Simulation summary

HfPdAgAl in P4₂/mmc by DFT-PBEsol (remark: doubtful) -> energy difference ΔE with respect to the F4̄3m ordered configuration 7.646 meV/atom
ZrIrCuAl in P4/nmm by PET-OMat-S (machine-learned potential) -> energy difference ΔE with respect to the F4̄3m ordered configuration 44.02 meV/atom
ordered Sn₀.₅Si₀.₅O₂ in P4₁22 by HSE12s (remark: doubtful: it includes the strain energy of another functional's geometry) -> energy difference ΔE with respect to the F4̄3m ordered configuration 34.46 meV/atom